DFT results

1. hexagonal Bi2Ge2Te5 (space group P-3m1): r2SCAN+rVV10 interband ε2 (0.5 eV) 14, interband ε2 (0.75 eV) 14, interband ε2 (1 eV) 21, interband ε2 (1.25 eV) 30, interband ε2 (1.5 eV) 38, interband ε2 (2 eV) 55
2. cubic SnI4 (space group P-43m): rev-vdW-DF2 (remark: without LO-TO splitting) highest zone-center phonon frequency 192 cm-1
3. Y2Fe2C (space group R-3m): r2SCAN bulk modulus 95 GPa
4. trigonal Bi4SnTe7 (space group P-3m1): HSE06+D3 volume 32 Å³/atom